Computed values

- ErOsSi in Cmcm, #63: DFT-r2SCAN (remark: 4f moments left out) net moment per formula unit 0.00 μB
- ZnCoF<sub>6</sub> in R-3, #148: r2SCAN+U net moment per formula unit 0.00 μB
- Sn<sub>2</sub>SeS in P2<sub>1</sub>/m, #11: r2SCAN+rVV10 net moment per formula unit 0.00 μB
- EuCoAl<sub>3</sub>Si in Cmcm, #63: DFT-r2SCAN net moment per formula unit 0.00 μB
- CuFeI<sub>4</sub> in P2/m, #10: DFT (LDA) (remark: another spin order may be lower) net moment per formula unit 4.50 μB
- Pt<sub>2</sub>SnSb in P-6m2, #187: DFT-r2SCAN net moment per formula unit 0.00 μB
- Cs<sub>3</sub>PdAuO<sub>4</sub> in P1, #1: r2SCAN+rVV10 net moment per formula unit 0.00 μB
- half-Heusler YNiBi in F-43m, #216: r2SCAN+rVV10 net moment per formula unit 0.00 μB
- Ir<sub>3</sub>Pt<sub>2</sub>Pb<sub>2</sub>Sn<sub>4</sub> in P-3m1, #164: DFT-r2SCAN net moment per formula unit 0.00 μB
- Cs3LaF6 in Ia-3: r2SCAN+rVV10 net moment per formula unit 0.00 μB
- orthorhombic magnesium silicon nitride in Pna2<sub>1</sub>, #33: DFT-r2SCAN net moment per formula unit 0.00 μB
- EuAl2As2O7 in R32: DFT-r2SCAN net moment per formula unit 7.00 μB
- AgVO3 in R32: DFT-PBE net moment per formula unit 0.00 μB
- ZrFeP in Pnma: DFT-PBE net moment per formula unit 0.00 μB
- Mn2SnO4 in Cmmm: DFT-r2SCAN net moment per formula unit 0.00 μB
- Fe2NiZnN in P4/mmm: optB86b-vdW (remark: another spin order may be lower) net moment per formula unit 4.08 μB
- BaZrTeSe<sub>2</sub> in Pnma, #62: r2SCAN+D3 net moment per formula unit 0.00 μB
- MnFeO(AsO4) in C2/c: r2SCAN+U net moment per formula unit 0.00 μB
- Co<sub>7</sub>Al in Fm-3m, #225: DFT-r2SCAN net moment per formula unit 11.66 μB
- CaCuCrF<sub>6</sub> in P-31c, #163: PBE+U (remark: another spin order may be lower) net moment per formula unit 3.00 μB
- Sb<sub>3</sub>Se<sub>4</sub> in R-3m, #166: r2SCAN+rVV10 net moment per formula unit 0.00 μB
- Ti<sub>3</sub>CrGa<sub>2</sub>C<sub>2</sub> in P3m1, #156: DFT-r2SCAN net moment per formula unit 0.00 μB
- ZrTiAs2 in P63mc: DFT-r2SCAN net moment per formula unit 0.00 μB
- rock-salt yttrium monosulfide in Fm-3m, #225: DFT-r2SCAN net moment per formula unit 0.00 μB
- Cs<sub>2</sub>TaNiSe<sub>4</sub> in C2/c, #15: r2SCAN+rVV10 net moment per formula unit 1.00 μB
- Li2Cr2(PO4)3 in P-1: r2SCAN+rVV10 (remark: the magnetic order is undecided) net moment per formula unit 5.00 μB
- Sm<sub>4</sub>Fe<sub>3</sub>TiO<sub>12</sub> in P-1, #2: DFT-HSE06 (remark: 4f moments left out) net moment per formula unit 4.0 μB
- Li₄US₄ in C2/m: DFT-r2SCAN net moment per formula unit 0.00 μB
- TaCo7 in P4/mmm: DFT-r2SCAN (remark: another spin order may be lower) net moment per formula unit 9.39 μB
- LiB4N4 in C2/m: r2SCAN+rVV10 net moment per formula unit 0.00 μB
- Ta<sub>7</sub>BiP in Cm, #8: r2SCAN+rVV10 net moment per formula unit 0.00 μB
- manganese(II) bromide in C2/m, #12: r2SCAN+rVV10 net moment per formula unit 0.00 μB